Computed values

## Sn3S5 (R3m, no. 160)
HSE06+D3 results
volume of the unit cell (hexagonal axes, Z = 3): 548.9 Å³

## BiI2Br (Immm, no. 71)
r²SCAN+D4 results
volume of the unit cell: 327.8 Å³
number of atoms in the cell: 8

## TiNiGe2 (Pmn2_1, no. 31)
DFT (r2SCAN) results
volume of the unit cell (8 atoms): 117.8 Å³

## K4BeBi2 (R-3m, no. 166)
r²SCAN+SOC results
volume of the unit cell (hexagonal axes): 890.6 Å³
number of atoms in the cell: 21

## NbRh (Cmmm, no. 65)
DFT (r2SCAN) results
volume of the unit cell (Z = 4): 125.7 Å³

## PaN2 (P1, no. 1)
DFT (r2SCAN) results
volume of the unit cell: 240.8 Å³
number of formula units Z: 6

## Co9CuSn2 (P-3m1, no. 164)
DFT (PBEsol) results
volume of the unit cell (12 atoms): 143.7 Å³
volume per atom: 11.98 Å³

## wurtzite GaN
PET-OMAD-S (machine-learned potential) results
volume of the unit cell (Z = 2): 45.52 Å³

## C3Sn3Si2 (Cm, no. 8)
DFT (PBEsol) results
volume of the unit cell: 265.3 Å³
number of formula units Z: 2

## Ra2As6O11 (P1, no. 1)
DFT (r2SCAN) results
volume of the unit cell: 334.2 Å³
number of formula units Z: 1

## nitratine (NaNO3) (R-3c)
DFT (PBEsol) results
volume of the unit cell (hexagonal axes): 372.2 Å³
number of formula units Z: 6
volume per atom: 12.41 Å³

## beta-LaSc3(BO3)4 (R32)
DFT (r2SCAN) results
volume of the unit cell (hexagonal axes, Z = 3): 667.8 Å³
volume per atom: 11.13 Å³

## K2MgZrSe4 (P2/m, no. 10)
DFT (PBEsol) results
volume of the unit cell (Z = 1): 204.9 Å³

## Ba2Ti2Nb3O9 (P4/mmm, no. 123)
DFT (r2SCAN) results
volume of the unit cell: 207.5 Å³
number of formula units Z: 1

## Y2Ni2Ag (P4/mbm)
DFT (r2SCAN) results
volume of the unit cell (10 atoms): 192.2 Å³

## Sr2Pb2CuFeO6 (Pnc2, no. 30)
r²SCAN+U results
volume of the unit cell: 372.7 Å³
number of atoms in the cell: 24

## BiCu3SnS4 (Pbca, no. 61)
r²SCAN+rVV10 results
volume of the unit cell (Z = 8): 1408 Å³
volume per atom: 19.55 Å³

## LuF3 (Pm-3m, no. 221)
WC results
volume of the unit cell (Z = 1): 77.61 Å³

## Ge2Sn3C3 (Pm, no. 6)
PET-MAD-S 1.6 (machine-learned potential) results
volume of the unit cell (Z = 1): 141.0 Å³

## SrWF6 (P312, no. 149)
DFT (PBEsol) results
volume of the unit cell (8 atoms): 136.4 Å³
volume per atom: 17.05 Å³

## Ga2O3 (Immm, no. 71)
r²SCAN+U results
volume of the unit cell (10 atoms): 102.2 Å³

## FeB-type TiSi (Pnma)
DFT (PBEsol) results
volume of the unit cell (8 atoms): 116.0 Å³

## Ti6BiSb (P-6m2, no. 187)
DFT (PBE) results
volume of the unit cell: 146.0 Å³
number of formula units Z: 1

## TaCr5N6 (P-6m2, no. 187)
vdW-DF-cx results
volume of the unit cell (Z = 1): 101.6 Å³